[DFT-HSE06] LaFeRhSi2 (space group F222): unit cell volume = 335.6 Å³, number of atoms in the cell = 20